DFT results

Fm-3m VN(100) on P4/mmm MnGa(001), fit 2 was studied in r²SCAN+rVV10, where its work of separation equals 2.56 J/m² and its shortest distance across equals 2.00 Å.
Ta(110) on Mg-ended KMgF3(001) (cubic perovskite structure) was studied in r²SCAN+rVV10 (remark: this method failed a lab check: a work of adhesion's change between two substrates), where its work of separation equals 0.63 J/m², its work of adhesion (at most twice the metal's surface energy) equals 0.63 J/m² and its contact angle equals 141 degrees.
P-3m1 SiTe2(10-10) on I41md NbP(103) was studied in r²SCAN+rVV10, where its work of separation equals 0.80 J/m², its shortest distance across equals 2.25 Å and its contact potential equals -0.44 eV.
α-Pt₂Si (100) on top of tetragonal CdSnAs₂ (100) was studied in r²SCAN+rVV10 (remark: this method failed a lab check: work of separation), where its work of separation equals 1.74 J/m².
orthorhombic LaYO₃ (100) on top of cubic PbS (110) was studied in r²SCAN+rVV10, where its work of separation equals 1.06 J/m², its shortest distance across equals 2.30 Å and its interface dipole equals -0.57 eV.
cubic TiC (100) on top of tetragonal TiH₂ (101), lattice match 2 was studied in r²SCAN+rVV10, where its work of separation equals 2.25 J/m², its shortest distance across equals 1.95 Å and its contact potential equals 0.517 eV.
tetragonal SrO₂ (001) on top of orthorhombic CsCuO (100) was studied in r²SCAN+rVV10, where its work of separation equals 0.58 J/m², its shortest distance across equals 2.76 Å and its interface dipole equals 1.08 eV.
P6/mmm NbB2(10-11) on Fm-3m HfN(100) was studied in r²SCAN+rVV10, where its work of separation equals 2.34 J/m², its shortest distance across equals 2.38 Å and its contact potential equals 2.24 eV.
Within r²SCAN+rVV10, hexagonal Nb₅N₆ (0001) on top of TiO₂ (101) (P4₂/mnm) (remark: this method failed a lab check: work of separation) is found to have a work of separation of 2.33 J/m².
Within r²SCAN+rVV10, hexagonal K₃Bi (0001) on top of cubic BP (111)B is found to have a work of separation of 1.71 J/m², a shortest distance across of 2.64 Å and an interface dipole of -3.69 eV.
Within r²SCAN+rVV10, B2 HoMg (110) on top of cubic Laves phase PrPt₂ (110) is found to have a work of separation of 3.23 J/m², a shortest distance across of 2.58 Å and a contact potential of 0.09 eV.
Within r²SCAN+rVV10, bcc V (110) on top of ferroelectric orthorhombic ZrO₂ (110) (remark: this method failed a lab check: work of separation) is found to have a work of separation of 2.77 J/m².
β-Zr₂N₂S (0001) on top of α-ThSiO₄ (100) was studied in r²SCAN+rVV10, where its work of separation equals 1.46 J/m², its shortest distance across equals 2.09 Å and its interface dipole equals 0.138 eV.
Within r²SCAN+rVV10, P63/mmc WB2(0001) on Fm-3m PtSn2(111) is found to have a work of separation of 2.60 J/m², a shortest distance across of 2.66 Å and a contact potential of 0.59 eV.
Within r²SCAN+rVV10, hexagonal InN (101̄0) on top of rhombohedral InF₃ (011̄2) is found to have a work of separation of 1.37 J/m², a shortest distance across of 2.07 Å and an interface dipole of -0.399 eV.
TiO₂ (110) (P4₂/mnm) on top of cubic BaZrO₃ (110), lattice match 2 was studied in r²SCAN+rVV10, where its work of separation equals 0.988 J/m², its shortest distance across equals 1.78 Å and its interface dipole equals 1.04 eV.
Within r²SCAN+rVV10, cubic MgAg (100) on top of cubic CaO (100) (remark: this method failed a lab check: work of separation) is found to have a work of separation of 1.47 J/m².
Within r²SCAN+rVV10, Im-3m Nb(100) on Fm-3m ErAs(100) is found to have a work of separation of 2.28 J/m², a shortest distance across of 2.69 Å and a contact potential of -0.14 eV.
monoclinic TaON (100) on top of rhombohedral BaSnF₆ (101̄0) was studied in r²SCAN+rVV10, where its work of separation equals 1.31 J/m², its shortest distance across equals 1.93 Å and its interface dipole equals 0.535 eV.
F-43m CdTe(110) on I41/amd GdVO4(100) was studied in r²SCAN+rVV10, where its work of separation equals 0.54 J/m², its shortest distance across equals 2.37 Å and its interface dipole equals 0.16 eV.
cubic SrMg (110) on top of orthorhombic BaTiO₃ (100) was studied in r²SCAN+rVV10 (remark: this method failed a lab check: work of separation), where its work of separation equals 2.13 J/m².
Cr(110) on LaScO3(100) (orthorhombic perovskite structure) was studied in r²SCAN+rVV10 (remark: this method failed a lab check: a work of adhesion's change between two substrates), where its work of separation equals 2.12 J/m², its work of adhesion (at most twice the metal's surface energy) equals 2.12 J/m² and its contact angle equals 109 degrees.
rhombohedral InSe (0001) on top of hexagonal MoSe₂ (0001) was studied in r²SCAN+rVV10, where its work of separation equals 0.266 J/m², its shortest distance across equals 3.57 Å and its interface dipole equals 0.0153 eV.
Within r²SCAN+rVV10, Pm-3m YZn(111) on Pnma SrCaSi(100) (remark: this method failed a lab check: work of separation) is found to have a work of separation of 1.59 J/m².
Within r²SCAN+rVV10, fcc Cu (111) on top of chalcopyrite AgInTe₂ (001), lattice match 3 (remark: this method failed a lab check: work of separation) is found to have a work of separation of 1.55 J/m².
Within r²SCAN+rVV10, cubic ThN (110) on top of tetragonal CuAlS₂ (110) (remark: this method failed a lab check: work of separation) is found to have a work of separation of 2.37 J/m².
Within r²SCAN+rVV10, cubic RbCl (110) on top of monoclinic InTaO₄ (110), lattice match 2 is found to have a work of separation of 0.579 J/m², a shortest distance across of 2.53 Å and an interface dipole of -1.12 eV.
Within r²SCAN+rVV10, bcc V (110) on top of D03 Fe₃Al (110) is found to have a work of separation of 5.68 J/m², a shortest distance across of 2.45 Å and a contact potential of 0.360 eV.
bilayer VI2 was studied in r²SCAN+rVV10, where its work of separation equals 0.208 J/m², its shear stiffness equals 10.0 GPa/nm and its gap between the layers' outermost nuclei equals 3.529 Å.
tetragonal Zr₂Ni (101) on top of rhombohedral LiTaO₃ (112̄0) was studied in r²SCAN+rVV10 (remark: this method failed a lab check: work of separation), where its work of separation equals 2.28 J/m².
cubic Ar (110) on top of monoclinic Cu₂SnS₃ (010) was studied in r²SCAN+rVV10, where its work of separation equals 0.174 J/m², its shortest distance across equals 3.37 Å and its interface dipole equals -0.281 eV.
Within r²SCAN+rVV10, hexagonal Hf (0001) on top of hexagonal Zr (0001) is found to have a work of separation of 4.09 J/m², a shortest distance across of 3.14 Å and a contact potential of 0.158 eV.